First-principles data

crystal, space group, theory, result
K5H4Cl, "R-3m, rhombohedral", DFT (r2SCAN), unit cell volume (hexagonal axes) 734.3 Å³; number of formula units Z 3; volume per atom 24.48 Å³
Sc3B5N8, "Pmm2, orthorhombic", rev-vdW-DF2, cell volume V 158.7 Å³; number of formula units Z 1; volume per atom 9.918 Å³
intermetallic SrCu2Sn2, "C2/m, monoclinic", DFT (r2SCAN), cell volume V 223.6 Å³; number of atoms in the cell 10; volume per atom 22.36 Å³
iridium monosilicide, "P4/nmm, tetragonal", OFR2, unit cell volume 55.28 Å³; number of atoms in the cell 4
RbO4Cl, "F-43m, cubic", DFT (PBE), unit-cell volume 480.0 Å³; number of formula units Z 4
titanium nitride bromide, "R-3m, rhombohedral", MACE-MPA-0+D3(BJ) (machine-learned potential), "unit-cell volume (hexagonal axes, Z = 6) 302.9 Å³"
Mo4Te3 (molybdenum telluride), "R-3m, rhombohedral", PET-OMAD-S (machine-learned potential), cell volume V (hexagonal axes) 398.1 Å³; number of atoms in the cell 21
Al4S4TeSe, "Imm2, orthorhombic", DFT (PBEsol), unit cell volume 488.6 Å³; number of formula units Z 2; volume per atom 24.43 Å³
Ca4Te3Se, Pm-3m, PET-OMat-S (machine-learned potential), unit cell volume 250.6 Å³; number of formula units Z 1
intermetallic MoPt5Cu4, "P4/mmm, tetragonal", r2SCAN+D3(BJ)-ATM, unit cell volume (Z = 1) 137.1 Å³
intermetallic InAlBi2, "Amm2, orthorhombic", RPBE, unit cell volume 239.5 Å³; number of formula units Z 2
(H3O)2MnF6, "P321, trigonal", r2SCAN+rVV10, volume of the conventional unit cell 126.9 Å³; number of atoms in the cell 15
Pb2BrClF2, P4mm, r2SCAN+rVV10, volume of the conventional unit cell (6 atoms) 126.2 Å³; volume per atom 21.04 Å³
Fe2Co5Ni, P4/mmm, MS2, cell volume (8 atoms) 88.23 Å³
MgZn3Bi2S (magnesium zinc bismuth sulfide), "P4/mmm, tetragonal", DFT (r2SCAN), unit cell volume (Z = 1) 179.9 Å³
Y2Sc5GaN8, P4/mmm, DFT (r2SCAN), volume of the conventional unit cell (16 atoms) 193.1 Å³
zincblende magnesium telluride, -, WC, unit-cell volume (8 atoms) 267.0 Å³
CsHSe, "P2_1/m, monoclinic", DFT (r2SCAN), cell volume V 205.8 Å³; number of atoms in the cell 6
La2Sc, Cmcm, DFT (LDA), unit cell volume (Z = 4) 350.7 Å³
SrTl2Se2O8, "R-3m, rhombohedral", SevenNet-0 (machine-learned potential), cell volume (hexagonal axes) 707.1 Å³; number of atoms in the cell 39; volume per atom 18.13 Å³
BaCaCd4Sb4 (barium calcium cadmium antimonide), "P2/m, monoclinic", DFT (PBE), cell volume 314.7 Å³; number of formula units Z 1
monoclinic lithium carbonate, -, hybrid DFT (HSE06), unit-cell volume (24 atoms) 234.7 Å³
copper(II) hexafluorotitanate, "P-1, triclinic", r2SCAN+U+rVV10, unit-cell volume 96.16 Å³; number of formula units Z 1
LaBN2, R-3c, DFT (r2SCAN), cell volume V (hexagonal axes) 938.9 Å³; number of atoms in the cell 72
Ce6YO12 (cerium yttrium oxide), "R-3, rhombohedral", DFT (r2SCAN), conventional cell volume (hexagonal axes) 869.8 Å³; number of formula units Z 3
Tb4GaSbS9, "Aea2, orthorhombic", r2SCANh, unit-cell volume 2653 Å³; number of atoms in the cell 120
Cu12GeV4Te16, "I-43m, cubic", DFT (r2SCAN), unit cell volume (Z = 2) 1701 Å³
Sc4Zn3CuSn4, Imm2, hybrid DFT (HSE06), unit cell volume 473.2 Å³; number of atoms in the cell 24
YZr2TaO8 (yttrium zirconium tantalum oxide), "I-42m, tetragonal", DFT (r2SCAN), conventional cell volume 283.0 Å³; number of atoms in the cell 24
LaSc2GaO6 (lanthanum scandium gallium oxide), "R3, rhombohedral", MACE-MPA-0 (machine-learned potential), cell volume (hexagonal axes) 369.8 Å³; number of formula units Z 3
Na2LiNpBr6 (sodium lithium neptunium bromide), "R3, rhombohedral", r2SCAN+U, "unit cell volume (hexagonal axes, 30 atoms) 910.8 Å³; volume per atom 30.36 Å³"
SrAuP (strontium gold phosphide), "P-6m2, hexagonal", DFT (r2SCAN), unit-cell volume (Z = 1) 69.71 Å³